Simulation summary

Task: estimate the r2SCAN result for Al$_3$Ga$_2$Ti$_3$ (Pmmm, No. 47).
Answer: number of 3p electrons per aluminum atom in filled states 2.2 and mean energy of the filled aluminum 3p states measured from the Fermi level -3.82 eV

Task: estimate the r2SCAN with HSE06 band edges result for Al on Si's site in 21R-SiC (R3m) (site 3a at 0 0 0.24) (remark: further charges may be stable).
Answer: trap level E$_t$ − E$_v$ (0/-) 0.53 eV and trap depth E$_c$ − E$_t$ (0/-) 2.20 eV
Experiment gives SiC (phase not stated) a defect level above the valence band of 0.19 eV (for Al, acceptor) and a defect level above the valence band of 198 meV (for Al, acceptor, hexagonal site).

Q: What does HSE06 give for BaF$_7$FeMn (P2$_1$/c, No. 14)?
A: The max abs(m) in Mn atomic spheres is 4.22 Bohr magnetons, the max abs(m) in Fe atomic spheres is 4.08 Bohr magnetons and the max abs(m) in F atomic spheres is 0.10 Bohr magnetons.

Q: What does N12 give for NbIrCo2 (P4/mmm)?
A: The lowest q = 0 optical phonon frequency ν$_{opt}$ (minus sign if imaginary) is 140.5 cm-1.

Task: estimate the r2SCAN result for Ni$_4$Pt$_5$ (I4/mmm, No. 139).
Answer: ω$_p$ 5.34 eV, Fermi velocity v$_F$ (rms) 4.75 ×10⁵ m/s, ρ$_0$ × λ 9.46 ×10⁻¹⁶ Ω m², minimum plasma frequency 5.16 eV, maximum plasma energy ħω_p 5.70 eV and ρλ product along the best axis 8.61 ×10⁻¹⁶ Ω m²

Q: What does HSE06+D3(BJ) give for PtSe$_6$SnTi (P3m1, No. 156) (+3.6% (0001) biaxial strain, out-of-plane dimension fixed)?
A: The ΔE vs. the undeformed cell is 30.68 meV/atom and the mean in-plane stress (negative in compression) is 5.854 GPa.

Q: What does MS-PBEl give for Ag$_4$Au$_3$Mg$_2$ (C2/m, No. 12) (P = 5 GPa)?
A: The volume is 16 A^3/atom.

Task: estimate the r2SCAN result for Hf$_5$NaSi$_7$Te$_7$Ti$_2$ (C2/c, No. 15).
Answer: enthalpy of formation -0.8 eV/atom

Task: estimate the r2SCAN result for As$_2$BaO$_8$Sn (C2/m, No. 12).
Answer: mean atoms-in-molecules (AIM) basin volume for Ba 25.6 Å^3, mean atoms-in-molecules (AIM) basin volume for Sn 9.6 Å^3, mean atoms-in-molecules (AIM) basin volume for As 7.9 Å^3 and mean atoms-in-molecules (AIM) basin volume for O 16.1 Å^3

Task: estimate the r2SCAN+rVV10 result for GeTe$_8$V$_4$ (F$\bar{4}$3m, No. 216).
Answer: net spin moment 0.6 μB/atom

Q: What does r2SCAN give for Co$_3$CuS$_8$Sn$_2$ (Imm2, No. 44)?
A: The per-axis rms displacement of Cu atoms from equilibrium at 0 K is 0.049 angstrom, the per-axis rms displacement of Co atoms from equilibrium at 0 K is 0.041 angstrom, the per-axis rms displacement of Sn atoms from equilibrium at 0 K is 0.036 angstrom and the per-axis rms displacement of S atoms from equilibrium at 0 K is 0.047 angstrom.

Q: What does r2SCAN give for NaH$_3$N$_3$C$_3$O$_3$Cl (R3m, No. 160) ((0001)-plane biaxial strain: -2.25%)?
A: The lowest q = 0 optical phonon frequency ν$_{opt}$ (minus sign if imaginary) is 33.62 cm-1, the average high-frequency dielectric constant is 2.309, the n$_{avg}$ (long-wavelength limit, mean over directions) is 1.520 and the signed birefringence (n$_ε$ − n$_ω$) is -0.236.

Task: estimate the r2SCAN result for BCoGa (C2/m, No. 12).
Answer: net spin moment 0.0 μB/atom

Q: What does r2SCAN+rVV10 give for K2NaCdI6 (P1)?
A: The bandgap calculated with spin–orbit coupling (SOC) is 0.00 eV.

Task: estimate the r2SCAN result for IrSi$_3$Sr$_2$ (Fmmm, No. 69).
Answer: single-crystal elastic constant C11 167 GPa, single-crystal elastic constant C12 22.7 GPa, single-crystal elastic constant C13 59.6 GPa, single-crystal elastic constant C22 107 GPa, single-crystal elastic constant C23 21.8 GPa and single-crystal elastic constant C33 168 GPa

Q: What does r2SCAN+rVV10 give for Br$_6$Li$_3$Y (C2/c, No. 15)?
A: The computed E$_g$ is 4.5 eV.

Task: estimate the r2SCAN result for Au$_2$Ga$_2$Zn (P$\bar{3}$m1, No. 164).
Answer: shortest Au–Ga distance 2.54 angstrom and shortest Au–Zn distance 2.72 angstrom

Task: estimate the r2SCAN result for In$_4$NiRh$_3$ (I4/mmm, No. 139).
Answer: volume 16 A^3/atom

Q: What does r2SCAN+rVV10 with HSE06 band edges give for germanium selenide (001) [Pnma]/CaMg$_2$As$_2$(0001) [P$\bar{3}$m1]?
A: The VBO (GeSe relative to CaMg$_2$As$_2$) is 0.02 eV and the CBO (GeSe relative to CaMg$_2$As$_2$) is -0.49 eV.

Q: What does HSE06 give for Au4Sn (I4/m)?
A: The DOS near E$_F$ (about ±0.4 eV) is 0.250 states/eV per atom and the maximum phonon frequency at Γ (simulation cell) is 114.2 cm-1.

Task: estimate the HSE06 result for a Sn dopant on an Al site in glassy Al$_{0.25}$Hf$_{0.125}$O$_{0.625}$ (site-to-site average) (remark: this method missed its lab check; a learned potential made the glass).
Answer: ε$_{vert}$(+1→0) − E$_{VBM}$ 5.47 eV, E$_c$ − E$_{vert}$(+1→0) 0.22 eV, ε$_{vert}$(0→+1) − E$_{VBM}$ 2.12 eV, E$_c$ − E$_{vert}$(0→+1) 3.61 eV, ε$_{vert}$(0→-1) − E$_{VBM}$ 5.00 eV and E$_c$ − E$_{vert}$(0→-1) 0.73 eV

Task: estimate the r2SCAN result for the cubic AsCo₃ReS₇Zn₂ (111) surface (P4̄3m) (spin-restricted) (remark: may be polar).
Answer: surface formation energy 1.2 J/m2

Q: What does r2SCAN+rVV10 give for CuAsS2 (R-3)?
A: The enthalpy of formation is -0.2 eV/atom.

Q: What does Boltzmann equation in the hybrid HSE06 give for B$_6$CrLi$_2$MgP$_{12}$Re$_2$ (Cm, No. 8) (temperature: 300)?
A: The average lattice thermal conductivity at 300 K from the Boltzmann transport equation (HSE06) is 11.27 W/(m K), the min. principal κ$_L$ (300 K, BTE, HSE06) is 2.58 W/(m K), the κ$_L$ anisotropy (max/min) at 300 K from the HSE06 phonon BTE is 6.14, the mean relative phonon linewidth at 300 K (BTE, HSE06) is 0.59 % and the relative coherence contribution to the lattice thermal conductivity at 300 K (BTE, HSE06) is 3.67 %.

Q: What does PET-OMAD-S (machine-learned potential) give for TaNb3P3N (Cm)?
A: The bulk modulus B$_0$ is 209 GPa.

Q: What does r2SCAN give for AlHf$_2$Ni$_9$ (P4/mmm, No. 123)?
A: The PDOS(E$_F$) of hafnium 5d orbitals per eV per atom of Hf is 0.085, the PDOS(E$_F$) of nickel 3d orbitals per eV per atom of Ni is 0.44 and the PDOS(E$_F$) of aluminum 3p orbitals per eV per atom of Al is 0.069.

Task: estimate the PBEsol+DMFT result for Al$_2$Fe$_2$Hf$_2$PdRh (P$\bar{4}$m2, No. 115).
Answer: largest long-lived d-shell local moment in the paramagnetic state 0.460 Bohr magnetons, instantaneous d-shell moment (maximum over sites) 1.717 Bohr magnetons and mass enhancement m*/m 1.560

Task: estimate the r2SCAN result for ZnSiO3 (Pbca).
Answer: percent a-axis strain at 1% volumetric strain 0.26, per cent change in b-axis length for a unit-cell volume change of 1 per cent 0.25 and percentage change in lattice constant c for a volume change of 1% 0.49

Q: What does r2SCANh give for Cd$_3$PbS$_4$ (Cm, No. 8) ((100)-plane biaxial strain: +3%)?
A: The computed E$_g$ is 1.6 eV.

Task: estimate the r2SCAN+U result for Cs2V4O9 (I-42d).
Answer: pressure derivative of the band gap -1.2 meV/GPa, computed dE_g/d ln V 0.05 eV, computed V(∂E$_g$^dir/∂V) 0.05 eV, logarithmic volume derivative of the magnetic moment 0.11 and inverse volume compressibility 41.7 GPa

Q: What does r2SCAN give for the vacancy–Ga complex (V$_{\mathrm{Te}}$–Ga$_{\mathrm{Cd}}$) in CdTe?
A: The trap level E$_t$ − E$_v$ (3+/+) is 0.19 eV and the trap level E$_t$ − E$_v$ (+/-) is 1.05 eV.

Task: estimate the r2SCAN+rVV10 result for BaEuMgAs2 (Cmc21).
Answer: number of 5p electrons per barium atom in filled states 6.0, mean energy of the filled barium 5p states measured from the Fermi level -14.36 eV, number of 5d electrons per europium atom in filled states 1.7, number of 4f electrons per europium atom in filled states 6.9, mean energy of the filled europium 4f states measured from the Fermi level -0.23 eV and number of 4s electrons per arsenic atom in filled states 1.6